Computed values

## CaGeN (P4/nmm, tetragonal), under uniaxial strain of +3% in the [001] direction
r²SCAN results
DOS within ~0.2 eV of E_F: 0.166 states/eV per atom
elastic strain energy: 11.04 meV per atom
applied uniaxial stress (σ > 0 for tension): 7.053 GPa

## SiO2 (silica) (I-43m, cubic)
r²SCAN results
single-crystal elastic constant C11: 61.6 GPa
single-crystal elastic constant C12: -1.4 GPa
single-crystal elastic constant C44: 20.2 GPa

## AgCu3Ni4O12 (Im-3, cubic)
r²SCAN results
Curie temperature (Tc): 386 K
magnetic transition temperature (MFA): 550 K
Curie–Weiss temperature: 550 K
spin-wave bandwidth: 1180 meV

## Sr2Ag17 (R-3m, rhombohedral)
r²SCAN results
real part ε_1 of the complex permittivity for 633 nm light: -17
optical dielectric constant (imaginary part, 633 nm): 4.8

## Tl5Pb3Br12 (P-62m, hexagonal)
r²SCAN+rVV10 results
enthalpy of formation: -0.93 eV atom⁻¹

## SnPtS3Se (Pm, monoclinic)
rev-vdW-DF2 results
onset energy of strong light absorption (abs. coeff. 10/μm): 1.376 eV
reflectance at 589 nm: 46.62 %
589 nm refractive index: 4.544
optical constant k at λ = 589 nm: 1.820
193 nm refractive index: 1.748
optical constant k at λ = 193 nm: 1.969

## PbZnBP2O9 (P-1, triclinic)
r²SCAN results
electron band mass: 21.00 mₑ

## Sr2CoPdAs2 (P-6m2), double counting: fixed, bands: r2scan, kelvin: 600
r²SCAN+DMFT at 600 K with a fixed double counting results
percentage of magnetic-ion-derived states at the poorer edge of the DMFT gap E_g, reported as 0 if E_g is zero or set by a wide band: 0.00 %

## Zr4AlGeC2 (P-6m2, hexagonal)
r²SCAN results
average Bader volume per Zr atom: 14.0 Å3
average Bader volume per Al atom: 26.0 Å3
average Bader volume per Ge atom: 24.6 Å3
average Bader volume per C atom: 14.6 Å3

## Bi2WO6 (Cmc21)
r²SCAN results
nearest-neighbour bond length d(W–O): 1.79 Å
nearest-neighbour bond length d(Bi–O): 2.18 Å

## V4O7F5 (C2, monoclinic)
HSE results
theoretical spin-resolved band gap (one channel): 3.31 eV

## CaCuF4 (Cmc21, orthorhombic)
r²SCAN+U results
highest spin moment in any atom-centred sphere: 0.80 μ_B
stabilization energy of the best altermagnetic state over the best competing magnetic state: -17 meV per magnetic atom

## monoclinic AlNbO4 (C2/m), electrons
HSE06 + spin-orbit coupling results
Seebeck coefficient (1e+18 cm⁻³ doping, 300 K): -631 μV/K
Seebeck coefficient (1e+19 cm⁻³ doping, 300 K): -433 μV/K
Seebeck coefficient (1e+20 cm⁻³ doping, 300 K): -238 μV/K
Seebeck coefficient (1e+21 cm⁻³ doping, 300 K): -66 μV/K

## Pd2PtAl (I4/mcm)
r²SCAN results
ε_2^inter(3 eV): 13
ε_2^inter(5 eV): 5.8

## HgCd2SeS2 (Cmc21, orthorhombic)
r²SCAN and r²SCAN+rVV10 results
ε(0): 12.1

## amorphous Sb57S43
r²SCAN+rVV10 results
remark: a learned potential made the glass
dens.: 4.78 g/cm3